{"compound": "ordered Mg0.5Zn1.5Ag", "space_group": "#191", "method": "OFR2", "cell volume (6 atoms) [Å³]": 100.6}
{"compound": "Pd6NiIn5", "space_group": "Immm", "method": "r²SCAN", "cell volume [Å³]": 401.1, "number of atoms in the cell": 24}
{"compound": "Sc6RhIn3", "space_group": "#11", "method": "r²SCAN", "cell volume (Z = 2) [Å³]": 432.0}
{"compound": "CeHf7O16", "space_group": "C2", "method": "r²SCAN", "cell volume (Z = 2) [Å³]": 601.4}
{"compound": "Sc2Co3Cu", "space_group": "R-3m", "method": "r²SCAN", "cell volume (hexagonal axes) [Å³]": 252.7, "number of formula units Z": 3}
{"compound": "MnCoRuSb", "space_group": "F-43m", "method": "r²SCAN", "cell volume (16 atoms) [Å³]": 228.5, "volume per atom [Å³]": 14.28}
{"compound": "La3Au5Zn6", "space_group": "Immm", "method": "r²SCAN", "cell volume [Å³]": 564.2, "number of atoms in the cell": 28}
{"compound": "Ta5Ti3", "space_group": "#123", "method": "PBEsol", "cell volume [Å³]": 137.4, "number of atoms in the cell": 8, "volume per atom [Å³]": 17.17}
{"compound": "YLuO3", "space_group": "#148", "method": "r2SCAN+SOC", "cell volume (hexagonal axes) [Å³]": 421.5, "number of atoms in the cell": 30, "volume per atom [Å³]": 14.05}
{"compound": "rutile vanadium(IV) oxide", "method": "LDA", "cell volume [Å³]": 55.97, "number of formula units Z": 2}
{"compound": "YScSb4", "space_group": "#38", "method": "PBE", "cell volume (Z = 2) [Å³]": 313.1}
{"compound": "NbRuAl", "space_group": "#187", "method": "PET-OMAD-S (machine-learned potential)", "cell volume [Å³]": 45.70, "number of atoms in the cell": 3, "volume per atom [Å³]": 15.23}